First-principles data

compound; symmetry; functional; remark; magnetization M [μB per atom]
SrPdPtAs2; I-4m2; r²SCAN+rVV10; -; 0.00
Ta2Bi; P-3m1; r²SCAN+rVV10; -; 0.00
NbIrB; Pnma; r²SCAN; -; 0.00
BeB2; F-43m; r²SCAN; -; 0.00
CaCdZnP2; P21/m; r²SCAN; -; 0.00
VW4S8Cl2; P-3m1; r²SCAN+rVV10; -; 0.00
Fe6AuGa; R-3m; r²SCAN; -; 2.08
YRh5; P6/mmm; PBEsol; -; 0.00
NaCuTiS3; Pnma; r²SCAN; -; 0.00
La2Cd3As4; P3m1; r²SCAN; -; 0.00
CsKV2S6; P1; r²SCAN; -; 0.00
Hg3Te2I2; C2; r²SCAN; -; 0.00
HfCoAs; Pnma; r²SCAN; -; 0.00
Pb2IBr2Cl; Pmc21; optB88-vdW; -; 0.00
U11C4S4; C2/m; r²SCAN; -; 0.00
Er2O2Se; P-3m1; r²SCAN; 4f moments left out; 0.00
BaTeO3; P21/m; PBE0; -; 0.00
NaLiPdS2; Imm2; r²SCAN; -; 0.00
NaTlSe2; I4/mcm; r²SCAN+rVV10; -; 0.00
KAsH2; Cm; r²SCAN+rVV10; -; 0.00
Li2TiAg3; P4/nmm; r²SCAN; -; 0.00
Sr3Bi2; R-3c; PBE; -; 0.00
Ni3Sc2O6; C2/m; r²SCAN+U; -; 0.00
AsPO4; Cc; HSE06; -; 0.00